* Fe₃Te₄ (space group R-3): r2SCAN meta-GGA average volume per atom 23.4 Å^3/atom
* VLi₂KCl₆ (space group R-3): r²SCAN+U+rVV10 absolute value of eQV_zz/h at the lithium nucleus 0.013 MHz, highest Li NQR frequency 0.006 MHz, zz component of the V electric-field-gradient tensor in its principal axis system 7.73 ×10²¹ V/m², ηQ(V) 0.00, absolute value of eQV_zz/h at the vanadium nucleus 9.72 MHz, highest V NQR frequency 2.08 MHz
* hexagonal AlN(10-10)/tetragonal Ba₂TiSi₂O₈(110) junction: r²SCAN+rVV10 with HSE06 band edges VBO (film relative to the substrate) 1.60 eV, CBO (film relative to the substrate) 1.39 eV
* CoAgSe₂ (space group C2/m): r2SCAN meta-GGA perceptual lightness L* 73, a* value -3, CIELAB yellow-blue coordinate b* 8, CIE 1976 a,b chroma 9